{"compound": "tetragonal AgCuIn2Te4", "space_group": "I-4", "system": "at a pressure of 3 GPa", "method": "r2SCAN+SOC", "computed minimum direct band gap [eV]": 0.407}
{"compound": "Ba3Fe2Ge4O14", "space_group": "C2", "system": "(100) surface, ending in half a plane of BaFe2 over 2 O, from the bulk band edges", "method": "HSE", "surface ionisation energy [eV]": 5.12}
{"compound": "triclinic SrAg2SnO4", "space_group": "P-1", "method": "r²SCAN", "E_f [eV per atom]": -1.56}
{"compound": "orthorhombic TaMoTe4", "space_group": "Pmn2_1", "method": "r2SCAN+rVV10", "plasma frequency along the a axis [eV]": 3.16, "plasma frequency along the b axis [eV]": 1.92, "plasma frequency for light polarized along c [eV]": 1.28, "largest principal value of the plasma frequency tensor [eV]": 3.16}
{"compound": "orthorhombic NaCuZrS3", "space_group": "Cmcm", "system": "zirconium on the copper site (Zr_Cu), defect formation energy minimized over growth conditions", "method": "r2SCAN with HSE06 band edges", "formation energy in the +3 charge state with the Fermi level at the valence band maximum [eV]": -0.17, "formation energy in the +1 charge state with the Fermi level at the valence band maximum [eV]": 1.96}
{"compound": "monoclinic SnGe2F6", "space_group": "C2/c", "system": "electron transport", "method": "HSE06 with spin–orbit coupling", "900 K Seebeck coefficient when doped to 1e+18 carriers per cubic centimeter [uV/K]": -706, "900 K Seebeck coefficient when doped to 1e+19 carriers per cubic centimeter [uV/K]": -508, "900 K Seebeck coefficient when doped to 1e+20 carriers per cubic centimeter [uV/K]": -312, "900 K Seebeck coefficient when doped to 1e+21 carriers per cubic centimeter [uV/K]": -132}
{"compound": "orthorhombic Ti4TaCo", "space_group": "Cmmm", "method": "r²SCAN", "volume-specific absorption cross-section σ_abs/V of a small sphere in H₂O (400–700 nm) [μm²/μm³]": 12, "volume-specific absorption cross-section σ_abs/V of a small sphere in H₂O (700–1350 nm) [μm²/μm³]": 5.0}
{"compound": "orthorhombic Hf4Sn2Bi3Sb3", "space_group": "Fmm2", "method": "r²SCAN", "DOS near EF (about ±0.4 eV) [states/eV per atom]": 0.359, "maximum zone-centre vibrational frequency of the computational cell [cm^-1]": 189.0, "excess enthalpy over a mechanical mixture of P-4m2 Hf2SnSb3 and P-4m2 Hf2SnBi3 [meV/atom]": 28.59}